Computed values

r2SCAN+rVV10 with HSE06 band edges predicts that the point defect Zr_{La} in LaSbS2Br2 (P21/c) (crystallographic site 4e, x/a = 0.38, y/b = 0.62, z/c = 0.26) has a unpaired electrons (charge +1) of 0.00, a unpaired electrons (charge 0) of 1 and a unpaired electrons (charge -1) of 0.00.

r2SCAN with HSE06 band edges gives the point defect F_{i} in β-BaZrF6 a unpaired electrons (charge +1) of 0.00, a unpaired electrons (charge 0) of 1 and a unpaired electrons (charge -1) of 0.00.

r2SCAN with HSE06 band edges gives O vacancy in YScO2Se (P21/m) (site 2e at 0.97 0.25 0.1) (remark: further charges may be stable) a unpaired electrons (charge +2) of 0.00, a unpaired electrons (charge +1) of 1 and a unpaired electrons (charge 0) of 0.00.

r2SCAN with HSE06 band edges gives Ba vacancy in BaSr3F8 (Pm-3m) (remark: further charges may be stable) a unpaired electrons (charge -1) of 1 and a unpaired electrons (charge -2) of 0.00.

r2SCAN+rVV10 with HSE06 band edges gives the point defect Cu_{Sc} in CuScSb2S5 (Cmc21) a unpaired electrons (charge 0) of 0.00, a unpaired electrons (charge -1) of 1 and a unpaired electrons (charge -2) of 0.00.

r2SCAN with HSE06 band edges predicts that the point defect V_{S} in SrCuSF (P4/nmm) has a unpaired electrons (charge +2) of 0.00, a unpaired electrons (charge 0) of 0.00, a unpaired electrons (charge -1) of 1 and a unpaired electrons (charge -2) of 0.00.

r2SCAN+rVV10 with HSE06 band edges gives the point defect S_{i} in ordered SrSe0.2S0.8 (C2/m) a unpaired electrons (charge +2) of 0.00, a unpaired electrons (charge +1) of 1, a unpaired electrons (charge 0) of 0.00 and a unpaired electrons (charge -2) of 0.00.

r2SCAN+rVV10 with HSE06 band edges predicts that N on Se's site in gamma-GaSe (R3m) (site 3a at 0 0 0.29) has a unpaired electrons (charge 0) of 1 and a unpaired electrons (charge -1) of 0.00.

r2SCAN with HSE06 band edges gives the point defect Si_{N} in aluminum nitride AlN (remark: further charges may be stable) a unpaired electrons (charge +2) of 3, a unpaired electrons (charge +1) of 2, a unpaired electrons (charge 0) of 1 and a unpaired electrons (charge -1) of 0.00.

r2SCAN with HSE06 band edges gives the point defect V_{Si} in CdSiAsP (Cc) a unpaired electrons (charge +2) of 0.00, a unpaired electrons (charge +1) of 1, a unpaired electrons (charge 0) of 0.00, a unpaired electrons (charge -2) of 0.00, a unpaired electrons (charge -3) of 1 and a unpaired electrons (charge -4) of 0.00.

r2SCAN with HSE06 band edges predicts that the point defect Cl_{O} in calcium niobium oxide CaNb2O4 (Pbcm) (Wyckoff 4d, x = 0.49, y = 0.64, z = 0.25) (remark: further charges may be stable) has a unpaired electrons (charge +1) of 0.00, a unpaired electrons (charge 0) of 1 and a unpaired electrons (charge -1) of 0.00.

r2SCAN with HSE06 band edges gives the point defect V_{O} in cubic Sc2O3 (Ia-3) a unpaired electrons (charge +2) of 0.00, a unpaired electrons (charge +1) of 1, a unpaired electrons (charge 0) of 0.00, a unpaired electrons (charge -1) of 1 and a unpaired electrons (charge -2) of 0.00.

r2SCAN with HSE06 band edges gives Hf on As's site in HfAs2O7 (P21/c) (site 4e at 0.28 0.69 0.57) a unpaired electrons (charge +2) of 1, a unpaired electrons (charge +1) of 0.00, a unpaired electrons (charge 0) of 1 and a unpaired electrons (charge -1) of 0.00.

r2SCAN with HSE06 band edges gives the point defect V_{Hg} in ordered Mg0.5Hg0.25Zn0.25S (I-42m) a unpaired electrons (charge +3) of 1, a unpaired electrons (charge +2) of 0.00, a unpaired electrons (charge -1) of 1 and a unpaired electrons (charge -2) of 0.00.

r2SCAN+rVV10 with HSE06 band edges gives the point defect O_{N} in C10H8N6Se2Zn (Cmce) (Wyckoff site 8f, x = 0, y = 0.1, z = 0.86) a unpaired electrons (charge +1) of 0.00 and a unpaired electrons (charge 0) of 1.

r2SCAN+rVV10 with HSE06 band edges gives Si on P's site in AgP15 (P-1) (site 2i at 0.37 0.55 0.63) a unpaired electrons (charge 0) of 1 and a unpaired electrons (charge -1) of 0.00.

r2SCAN with HSE06 band edges gives the point defect V_{Ti} in ordered Hf0.875Ti0.125O2 (P1) a unpaired electrons (charge +3) of 1, a unpaired electrons (charge +1) of 1, a unpaired electrons (charge 0) of 0.00, a unpaired electrons (charge -1) of 1, a unpaired electrons (charge -2) of 0.00 and a unpaired electrons (charge -3) of 1.

r2SCAN with HSE06 band edges predicts that the point defect Sb_{Sn} in stannite Cu2BeSnS4 has a unpaired electrons (charge +1) of 0.00, a unpaired electrons (charge 0) of 1 and a unpaired electrons (charge -1) of 0.00.

r2SCAN with HSE06 band edges gives the point defect Mg_{Ca} in calcium fluoride CaF2 (Pnma) (remark: further charges may be stable) a unpaired electrons (charge +1) of 1, a unpaired electrons (charge 0) of 0.00 and a unpaired electrons (charge -2) of 0.00.

r2SCAN with HSE06 band edges predicts that the point defect V_{O} in calcium bismuth oxide CaBi2O4 (C2/m) (on the 4i (0.37, 0, 0.04) site) has a unpaired electrons (charge +2) of 0.00, a unpaired electrons (charge +1) of 1 and a unpaired electrons (charge 0) of 0.00.

r2SCAN with HSE06 band edges predicts that Cd on Se's site in CdBe2Se3 (Fdd2) (site 16b at 0.03 0.42 0.62) has a unpaired electrons (charge +2) of 0.00, a unpaired electrons (charge +1) of 1, a unpaired electrons (charge 0) of 0.00, a unpaired electrons (charge -1) of 1 and a unpaired electrons (charge -2) of 0.00.

r2SCAN+rVV10 with HSE06 band edges gives Pt vacancy in antifluorite K2PtCl6 (Fm-3m) a unpaired electrons (charge +2) of 0.00, a unpaired electrons (charge +1) of 1, a unpaired electrons (charge 0) of 0.00, a unpaired electrons (charge -1) of 1 and a unpaired electrons (charge -2) of 0.00.

r2SCAN with HSE06 band edges gives the point defect H_{i} in CsSbF6 (R-3) (remark: further charges may be stable) a unpaired electrons (charge +1) of 0.00, a unpaired electrons (charge 0) of 1 and a unpaired electrons (charge -1) of 0.00.

r2SCAN with HSE06 band edges gives the point defect Si_{As} in SbO(AsO4) (P212121) (remark: further charges may be stable) a unpaired electrons (charge 0) of 1 and a unpaired electrons (charge -1) of 0.00.

r2SCAN+rVV10 with HSE06 band edges predicts that La on Sr's site in Sr2ZnSbP (P21/m) (site 2e at 0.23 0.25 0.97) has a unpaired electrons (charge +1) of 0.00 and a unpaired electrons (charge 0) of 1.

r2SCAN with HSE06 band edges gives Ti on Nb's site in Sr2InNbO6 (P21/c) (remark: further charges may be stable) a unpaired electrons (charge +1) of 0.00, a unpaired electrons (charge 0) of 1 and a unpaired electrons (charge -1) of 0.00.

r2SCAN with HSE06 band edges gives the point defect Li_{Cd} in cadmium beryllium oxide Cd2BeO3 (Cmc21) a unpaired electrons (charge +1) of 0.00, a unpaired electrons (charge 0) of 1 and a unpaired electrons (charge -1) of 0.00.

r2SCAN+rVV10 with HSE06 band edges predicts that the point defect V_{Al} in ordered AlSb0.5As0.5 (P-4m2) (remark: further charges may be stable) has a unpaired electrons (charge +1) of 0.00, a unpaired electrons (charge 0) of 1, a unpaired electrons (charge -1) of 0.00 and a unpaired electrons (charge -2) of 1.

r2SCAN with HSE06 band edges predicts that Ti vacancy in Lu2Ti4O11 (C2/c) (site 8f at 0.03 0.48 0.4) has a unpaired electrons (charge +2) of 0.00, a unpaired electrons (charge +1) of 1, a unpaired electrons (charge 0) of 0.00, a unpaired electrons (charge -1) of 1, a unpaired electrons (charge -2) of 0.00 and a unpaired electrons (charge -4) of 0.00.

r2SCAN+rVV10 with HSE06 band edges gives the point defect S_{Se} in ordered MgTe0.25Se0.5S0.25 (P-4m2) a unpaired electrons (charge +1) of 1 and a unpaired electrons (charge 0) of 0.00.

r2SCAN+rVV10 with HSE06 band edges gives the point defect V_{I} in Rb2K2OI2 (I4/mmm) a unpaired electrons (charge +1) of 0.00, a unpaired electrons (charge 0) of 1 and a unpaired electrons (charge -1) of 0.00.

r2SCAN+rVV10 with HSE06 band edges gives interstitial Se in Cd3ZnSe4 (P-43m) a unpaired electrons (charge +1) of 1 and a unpaired electrons (charge 0) of 0.00.